First-principles data

Compound	Symmetry	System	Functional	Median mean free path Λ of thermal energy carriers [nm]	κ-weighted median phonon speed [km/s]	Median relaxation time of heat-carrying phonons [ps]
LuCuS2	No. 156	for T = 600 K	r²SCAN	34	2.2	14
ordered Sr0.375Ca0.625Te	No. 166	for T = 600 K	r2SCAN+rVV10	17	1.9	8.7
Al2CrS4	I-4	at 600 K	r²SCAN	27	2.8	8.7
aluminum monoselenide	No. 12	for T = 600 K	r2SCAN+rVV10	19	2.0	8.4